DFT results

When YNbO4 (I4_1/amd, No. 141) is calculated with r²SCAN, the valence-band separation Ev1 − Ev2 is 0.00 eV.